Calculations on Fe3Co3Si2 in R3m with r²SCAN yield a heat capacity at constant pressure at 300 K of 178.4 J/(mol K), a specific heat at 300 K of 0.445 J/(g K) and an electrons part of heat capacity of 0.8 J/(mol K).